Zr0.743Po0.257O2 (Fm-3m), random alloy | r2SCAN meta-GGA (remark: The cell didn't keep the structure that is given, since its atoms lie 0.38 Å (rms) from their sites, so its values are those of a distorted form) | average Zr–O bond length 2.28 angstrom | average Po–O bond length 2.40 angstrom